First-principles data

tetragonal NbTi3C4 (space group I4/mmm) | r²SCAN | density: 5.66 g/cm³ | energy above competing phases: -1 meV/atom | cohesive energy: 7.28 eV/atom | states at Fermi level: 0.23 per eV per atom
monoclinic CuSb2F8 (space group C2/m) | r2SCAN+rVV10 | nearest neighbours (Cu–F): 1.83 Å | nearest neighbours (Sb–F): 2.00 Å
monoclinic UPbNa2S4 (space group P2/m) | r2SCAN shifted to the HSE06 gap | calculated onset above band gap: 0.23 eV | onset of direct absorption at 10 per μm: 3.04 eV | direct absorption at 589 nm: 0.00 per μm | efficiency of an ideal solar cell 0.5 μm thick by direct absorption: 9.5 %
tetragonal La2MgSiO6 (space group I4/m) | r²SCAN | calculated band gap: 4.01 eV